Simulation summary

Task: estimate the band alignment in G0W0 (on r²SCAN's bands) result for ordered Hg0.125Cd0.875Te(110) in F-43m.
Answer: ionisation energy of the most stable surface (G₀W₀) 6.21 eV and surface EA (G0W0) 4.77 eV